DFT results

Ag$_3$Sn$_4$ [C2/m, no. 12] by r²SCAN -> hyperbolic bandwidth 0.00 eV, average interband ε₂ between 800 and 2500 nm 65
AlMg$_5$Zn$_6$ [Immm, no. 71] by r²SCAN -> absorptive part of the interband relative permittivity at 0.5 eV 154, absorptive part of the interband relative permittivity at 0.75 eV 93, absorptive part of the interband relative permittivity at 1 eV 77, absorptive part of the interband relative permittivity at 1.25 eV 39, absorptive part of the interband relative permittivity at 1.5 eV 24, absorptive part of the interband relative permittivity at 2 eV 17
orthorhombic PdSi, under uniaxial strain of -2.4% in the [001] direction by HSE06 -> electronic DOS in a window of about ±0.2 eV centered on the Fermi energy 0.184 states/eV per atom, strain-induced change in total energy 3.627 meV/atom, tension-positive uniaxial stress -3.517 GPa
CaNpO$_4$ [C2/m, no. 12] by r2SCAN+rVV10 (remark: the magnetic order is undecided) -> net spin moment 0.17 Bohr magnetons per atom